Simulation summary

TiCaF₆ in Fm3̄m / r²SCAN / electron DOS effective mass: 24 m0 / conduction-band effective DOS at 300 K: 3e+21 per cm³ / E_CB2 − E_CB1: 0.00 eV / valence-band hole effective mass: 5.9 m0 / hole DOS mass m_dh: 22 m0 / N_V (300 K): 2.6e+21 per cm³
CuLi₂H₃ in C2/c / r²SCAN / electron DOS effective mass: 0.46 m0 / conduction-band effective DOS at 300 K: 7.9e+18 per cm³ / E_CB2 − E_CB1: 0.80 eV / valence-band hole effective mass: 0.68 m0 / hole DOS mass m_dh: 1.2 m0 / N_V (300 K): 3.2e+19 per cm³
PaLi₂Na₂Se₄ in C2/m / r²SCAN / electron DOS effective mass: 4.8 m0 / conduction-band effective DOS at 300 K: 2.7e+20 per cm³ / spacing of the two lowest conduction bands in the spin channel of the CBM: 0.04 eV / separation between the spin-up and spin-down conduction band minima: 0.52 eV / valence-band hole effective mass: 20 m0 / hole DOS mass m_dh: 12 m0
MgGeP2 in P-4m2 / r²SCAN / electron DOS effective mass: 0.40 m0 / conduction-band effective DOS at 300 K: 6.4e+18 per cm³ / E_CB2 − E_CB1: 0.62 eV / valence-band hole effective mass: 0.61 m0 / hole DOS mass m_dh: 3.7 m0 / N_V (300 K): 1.8e+20 per cm³
BiSbTe3 in R3m / r²SCAN+rVV10 / electron DOS effective mass: 0.20 m0 / conduction-band effective DOS at 300 K: 2.3e+18 per cm³ / E_CB2 − E_CB1: 0.18 eV / valence-band hole effective mass: 0.20 m0 / hole DOS mass m_dh: 0.20 m0 / N_V (300 K): 2.3e+18 per cm³; vs experimental value: BiSbTe3 (R-3m): hole mass = 0.14 m_e (single crystal, cyclotron mass, p-type metallic sample, Shubnikov-de Haas oscillations)
C₄H₁₄Li₂O₁₂P₄ in C2/c / r²SCAN+rVV10 / electron DOS effective mass: 0.73 m0 / conduction-band effective DOS at 300 K: 1.6e+19 per cm³ / E_CB2 − E_CB1: 1.27 eV / valence-band hole effective mass: 3.9 m0 / hole DOS mass m_dh: 3.8 m0 / N_V (300 K): 1.8e+20 per cm³
YKF₄ in P3₁ / r²SCAN / electron DOS effective mass: 0.59 m0 / conduction-band effective DOS at 300 K: 1.1e+19 per cm³ / E_CB2 − E_CB1: 0.80 eV / hole DOS mass m_dh: 24 m0 / N_V (300 K): 2.9e+21 per cm³ / valence-band separation E_v1 − E_v2: 0.00 eV
B₃N₃H₃Br₃ in Pnma / r²SCAN+rVV10 / electron DOS effective mass: 2.6 m0 / conduction-band effective DOS at 300 K: 1e+20 per cm³ / E_CB2 − E_CB1: 0.00 eV / valence-band hole effective mass: 3.3 m0 / hole DOS mass m_dh: 6.7 m0 / N_V (300 K): 4.3e+20 per cm³
monoclinic W₂DyKO₈ / r²SCAN / electron DOS effective mass: 6.4 m0 / conduction-band effective DOS at 300 K: 4e+20 per cm³ / E_CB2 − E_CB1: 0.14 eV / valence-band hole effective mass: 5.5 m0 / hole DOS mass m_dh: 10 m0 / N_V (300 K): 8.1e+20 per cm³
C₁₄N₄Cl₄F₆ in P1̄ / r²SCAN+rVV10 / electron DOS effective mass: 6.3 m0 / conduction-band effective DOS at 300 K: 3.9e+20 per cm³ / E_CB2 − E_CB1: 1.21 eV / valence-band hole effective mass: 3.8 m0 / hole DOS mass m_dh: 4.9 m0 / N_V (300 K): 2.7e+20 per cm³
OsSrCl₆ in R3̄m / r²SCAN+rVV10 / electron DOS effective mass: 8.9 m0 / conduction-band effective DOS at 300 K: 6.7e+20 per cm³ / spacing of the two lowest conduction bands in the spin channel of the CBM: 0.00 eV / valence-band hole effective mass: 7.6 m0 / hole DOS mass m_dh: 6.6 m0 / N_V (300 K): 4.3e+20 per cm³
InSrTlCl₆ in P3̄1c / r²SCAN+rVV10 / electron DOS effective mass: 3.5 m0 / conduction-band effective DOS at 300 K: 1.6e+20 per cm³ / E_CB2 − E_CB1: 0.01 eV / valence-band hole effective mass: 1.3 m0 / hole DOS mass m_dh: 1.8 m0 / N_V (300 K): 5.9e+19 per cm³
SnV4S8 in F-43m / r²SCAN / electron DOS effective mass: 1.2 m0 / conduction-band effective DOS at 300 K: 3.1e+19 per cm³ / spacing of the two lowest conduction bands in the spin channel of the CBM: 0.37 eV / valence-band hole effective mass: 5.6 m0 / hole DOS mass m_dh: 9.7 m0 / N_V (300 K): 7.6e+20 per cm³
Rb₅O₂Br in Cmcm / r²SCAN+rVV10 / electron DOS effective mass: 0.41 m0 / conduction-band effective DOS at 300 K: 6.6e+18 per cm³ / E_CB2 − E_CB1: 0.63 eV / valence-band hole effective mass: 5.2 m0 / hole DOS mass m_dh: 11 m0 / N_V (300 K): 9.1e+20 per cm³
Eu2GeSe4 in P21/m / r²SCAN+rVV10 / electron DOS effective mass: 0.87 m0 / conduction-band effective DOS at 300 K: 2e+19 per cm³ / spacing of the two lowest conduction bands in the spin channel of the CBM: 0.00 eV / separation between the spin-up and spin-down conduction band minima: 0.04 eV / hole DOS mass m_dh: 14 m0 / N_V (300 K): 1.3e+21 per cm³
Na2HgSe2 in I4/mmm / r²SCAN+rVV10 / electron DOS effective mass: 0.35 m0 / conduction-band effective DOS at 300 K: 5.1e+18 per cm³ / E_CB2 − E_CB1: 3.25 eV / valence-band hole effective mass: 1.0 m0 / hole DOS mass m_dh: 5.0 m0 / N_V (300 K): 2.8e+20 per cm³
LiTcO₄·3H₂O in P6₃mc / r²SCAN+rVV10 / electron DOS effective mass: 32 m0 / conduction-band effective DOS at 300 K: 4.6e+21 per cm³ / E_CB2 − E_CB1: 0.00 eV / valence-band hole effective mass: 6.7 m0 / hole DOS mass m_dh: 10 m0 / N_V (300 K): 8.5e+20 per cm³
LiMnBO3 in P-6 / r²SCAN+U / electron DOS effective mass: 0.53 m0 / conduction-band effective DOS at 300 K: 9.8e+18 per cm³ / spacing of the two lowest conduction bands in the spin channel of the CBM: 1.10 eV / valence-band hole effective mass: 4.2 m0 / hole DOS mass m_dh: 8.7 m0 / N_V (300 K): 6.5e+20 per cm³
Bi₃DyCa₃ in Cc / r²SCAN+rVV10 / electron DOS effective mass: 3.1 m0 / conduction-band effective DOS at 300 K: 1.4e+20 per cm³ / E_CB2 − E_CB1: 0.00 eV / valence-band hole effective mass: 0.25 m0 / hole DOS mass m_dh: 0.31 m0 / N_V (300 K): 4.4e+18 per cm³
CrVO3 in P1 / r²SCAN+U / electron DOS effective mass: 3.9 m0 / conduction-band effective DOS at 300 K: 2e+20 per cm³ / spacing of the two lowest conduction bands in the spin channel of the CBM: 0.29 eV / valence-band hole effective mass: 5.8 m0 / hole DOS mass m_dh: 4.6 m0 / N_V (300 K): 2.5e+20 per cm³
NpMg₂CaO₆ in R3 / r²SCAN / electron DOS effective mass: 22 m0 / conduction-band effective DOS at 300 K: 2.7e+21 per cm³ / spacing of the two lowest conduction bands in the spin channel of the CBM: 0.00 eV / separation between the spin-up and spin-down conduction band minima: 0.12 eV / hole DOS mass m_dh: 27 m0 / N_V (300 K): 3.6e+21 per cm³
C10H14N2O2S in P-1 / r²SCAN+rVV10 / electron DOS effective mass: 3.5 m0 / conduction-band effective DOS at 300 K: 1.6e+20 per cm³ / E_CB2 − E_CB1: 0.15 eV / valence-band hole effective mass: 10 m0 / hole DOS mass m_dh: 12 m0 / N_V (300 K): 1.1e+21 per cm³
PbKFr₂F₆ in Fm3̄m / r²SCAN / electron DOS effective mass: 3.6 m0 / conduction-band effective DOS at 300 K: 1.7e+20 per cm³ / spacing of the two lowest conduction bands in the spin channel of the CBM: 4.43 eV / valence-band hole effective mass: 17 m0 / hole DOS mass m_dh: 15 m0 / N_V (300 K): 1.5e+21 per cm³
C₂₀H₂₆FNO₂ in P1 / r²SCAN+rVV10 / electron DOS effective mass: 11 m0 / conduction-band effective DOS at 300 K: 9e+20 per cm³ / E_CB2 − E_CB1: 0.39 eV / hole DOS mass m_dh: 18 m0 / N_V (300 K): 1.9e+21 per cm³ / valence-band separation E_v1 − E_v2: 0.25 eV
Cs2NaFe(CN)6 in P21/c / r²SCAN / electron DOS effective mass: 8.7 m0 / conduction-band effective DOS at 300 K: 6.5e+20 per cm³ / spacing of the two lowest conduction bands in the spin channel of the CBM: 0.00 eV / separation between the spin-up and spin-down conduction band minima: 3.21 eV / valence-band hole effective mass: 18 m0 / hole DOS mass m_dh: 9.3 m0
FeKAs in P4/nmm / r²SCAN+rVV10 / electron DOS effective mass: 1.3 m0 / conduction-band effective DOS at 300 K: 3.6e+19 per cm³ / spacing of the two lowest conduction bands in the spin channel of the CBM: 0.14 eV / valence-band hole effective mass: 1.6 m0 / hole DOS mass m_dh: 3.7 m0 / N_V (300 K): 1.8e+20 per cm³
C14H16B2FeO4 in C2/m / r²SCAN+rVV10 / electron DOS effective mass: 7.0 m0 / conduction-band effective DOS at 300 K: 4.7e+20 per cm³ / E_CB2 − E_CB1: 0.34 eV / hole DOS mass m_dh: 24 m0 / N_V (300 K): 2.9e+21 per cm³ / valence-band separation E_v1 − E_v2: 0.01 eV
SnCuHo₃S₇ in P6₃ / r²SCAN / electron DOS effective mass: 1.3 m0 / conduction-band effective DOS at 300 K: 3.8e+19 per cm³ / E_CB2 − E_CB1: 0.34 eV / valence-band hole effective mass: 1.3 m0 / hole DOS mass m_dh: 1.9 m0 / N_V (300 K): 6.6e+19 per cm³
GaAuSe₂ in P4₂/m / r²SCAN+rVV10 / electron DOS effective mass: 0.72 m0 / conduction-band effective DOS at 300 K: 1.5e+19 per cm³ / E_CB2 − E_CB1: 0.76 eV / valence-band hole effective mass: 0.70 m0 / hole DOS mass m_dh: 1.2 m0 / N_V (300 K): 3.3e+19 per cm³
C₁₀H₉F₂N₃O in P1̄ / r²SCAN+rVV10 / electron DOS effective mass: 5.7 m0 / conduction-band effective DOS at 300 K: 3.4e+20 per cm³ / E_CB2 − E_CB1: 0.01 eV / valence-band hole effective mass: 19 m0 / hole DOS mass m_dh: 12 m0 / N_V (300 K): 9.8e+20 per cm³
C₁₄H₁₅N₃O₃ in P1̄ / r²SCAN+rVV10 / electron DOS effective mass: 3.3 m0 / conduction-band effective DOS at 300 K: 1.5e+20 per cm³ / E_CB2 − E_CB1: 0.06 eV / valence-band hole effective mass: 3.3 m0 / hole DOS mass m_dh: 5.7 m0 / N_V (300 K): 3.4e+20 per cm³
rhombohedral FeBiO₃ in R3c / r²SCAN+U / electron DOS effective mass: 3.9 m0 / conduction-band effective DOS at 300 K: 1.9e+20 per cm³ / spacing of the two lowest conduction bands in the spin channel of the CBM: 0.09 eV / valence-band hole effective mass: 1.8 m0 / hole DOS mass m_dh: 6.8 m0 / N_V (300 K): 4.4e+20 per cm³